Calculated properties

## NiHf2S4 (space group Cm, no. 8)
Boltzmann transport at a constant relaxation time (r2SCAN's bands fitted to HSE06's, with spin-orbit coupling) results
maximum n-type power factor at room temperature (τ = 10 fs): 16.2 μW/(cm K²)
doping-optimised n-type power factor along the most favourable axis at room temperature for a 10 fs scattering time: 22.7 μW/(cm K²)
power factor S²σ at optimal hole doping at room temperature for a relaxation time of 10 fs: 5.7 μW/(cm K²)
doping-optimized p-type power factor along the most favorable axis at room temperature for a 10 fs scattering time: 7.1 μW/(cm K²)
n-type conductivity mass at room temperature and a doping level of 10²⁰ cm⁻³: 0.78 m₀
S (n-type, 10²⁰ cm⁻³, 300 K, constant τ): -203 μV/K